DFT results

Calculations on ScBa₂F₇ (Immm, #71) with r²SCAN yield a unit-cell volume of 293.4 Å³ and a number of atoms in the cell of 20. Calculations on half-Heusler MnPdSb with LDA yield a unit-cell volume of 221.5 Å³ and a number of formula units Z of 4. Calculations on GaSc₂Y₃N₆ (Cm, #8) with GGA-PBEsol yield a unit-cell volume of 300.9 Å³, a number of formula units Z of 2 and a volume per atom of 12.54 Å³. Calculations on VNb₂TaO₁₀ (Pm, #6) with r²SCAN yield a unit-cell volume of 185.5 Å³ and a number of formula units Z of 1. Calculations on Al₂CuHf (C2/m, #12) with optPBE-vdW yield a unit-cell volume of 130.6 Å³ and a number of formula units Z of 2. With r²SCAN, we obtain for cubic perovskite MnCaO₃ (remark: not the ground state) a unit-cell volume (5 atoms) of 51.92 Å³. With r2SCAN-L, we obtain for Zr3Au2In (P4/mmm) a unit-cell volume (Z = 1) of 123.3 Å³ and a volume per atom of 20.55 Å³. With r²SCAN, we obtain for GdY2PtAu2In3 (Amm2) a unit-cell volume (18 atoms) of 405.9 Å³. Calculations on C₈H₆Br₂N₂ (Pca2₁, #29) with HSE06+D3 yield a unit-cell volume (72 atoms) of 890.4 Å³ and a volume per atom of 12.37 Å³. With r2SCAN+U, we obtain for manganosite (MnO) a unit-cell volume (Z = 4) of 87.60 Å³ and a volume per atom of 10.95 Å³. With r²SCAN, we obtain for GaHo₂Se (Cmcm, #63) a unit-cell volume (16 atoms) of 371.0 Å³ and a volume per atom of 23.19 Å³. Calculations on Pd₅CaSb₂ (Immm, #71) with r²SCAN yield a unit-cell volume of 312.3 Å³ and a number of formula units Z of 2. With r²SCAN, we obtain for Pd₈Ge₂Te (C2/m, #12) a unit-cell volume (22 atoms) of 350.7 Å³. With GGA-PBE, we obtain for ScMgAg (P-62m) a unit-cell volume of 189.8 Å³ and a number of formula units Z of 3. With GGA-PBEsol, we obtain for Heusler InNi₂Mg a unit-cell volume of 226.6 Å³, a number of formula units Z of 4 and a volume per atom of 14.16 Å³. Calculations on CuNiRu (Imm2, #44) with GGA-PBEsol yield a unit-cell volume (6 atoms) of 70.54 Å³ and a volume per atom of 11.76 Å³.